First-principles data

Task: estimate the r2SCAN+rVV10 result for orthorhombic CsBiHgSe3 (Cmcm, #63) (gap: own, wavelength: 2000, thickness: 500).
Answer: birefringence at 2000 nm 0.594